First-principles data

Nb4GeB2P in No. 187 / r2SCAN / bulk modulus B 198 GPa
RuGaF6 in No. 148 / r2SCAN-L (remark: doubtful: it includes the strain energy of another functional's geometry) / ΔH_f -2.22 eV/atom
NaNCO in No. 160 / HSE06 / a 3.646 Å / unit-cell parameter c 15.10 Å / volumetric mass density 1.863 g/cm^3 / avg. NN distance r_NN 1.510 Å; vs measured: a = 3.576, c = 15.1 Å, density = 1.937 g/cm³ (F5_1 type)
BaZn(SeO4)2 in R-3, holes / HSE06 + SOC / absolute Seebeck coefficient S(T = 900 K) at doping level N = 1e+18 cm⁻³ 883 μV K⁻¹ / absolute Seebeck coefficient S(T = 900 K) at doping level N = 1e+19 cm⁻³ 685 μV K⁻¹ / absolute Seebeck coefficient S(T = 900 K) at doping level N = 1e+20 cm⁻³ 486 μV K⁻¹ / absolute Seebeck coefficient S(T = 900 K) at doping level N = 1e+21 cm⁻³ 288 μV K⁻¹